Calculations on holes in scheelite-type calcium selenate with r²SCAN + SOC (remark: The holes are so heavy that they may hop rather than move in bands, which the calculation assumes) yield a thermoelectric power at 900 K and a carrier density of 1e+18 cm⁻³ of 900 μV K⁻¹, a thermoelectric power at 900 K and a carrier density of 1e+19 cm⁻³ of 701 μV K⁻¹, a thermoelectric power at 900 K and a carrier density of 1e+20 cm⁻³ of 503 μV K⁻¹ and a thermoelectric power at 900 K and a carrier density of 1e+21 cm⁻³ of 304 μV K⁻¹.